DFT results

| Crystal | Space group | Functional | Powder d [pm/V] | Largest d with pump and harmonic polarised alike [pm/V] | Miller ratio [pm/V] |
|---|---|---|---|---|---|
| BeCdSi₂P₄ | I-4, tetragonal | DFT (r2SCAN) | 42.9 | 58.6 | 0.073 |